Computed values

| Crystal | Symmetry | Functional | Unit-cell volume [Å³] | Number of atoms in the cell |
|---|---|---|---|---|
| cubic Ag₂O | Pn3̄m, No. 224 | PET-MAD-S 1.6 (machine-learned potential) | 108.2 | 6 |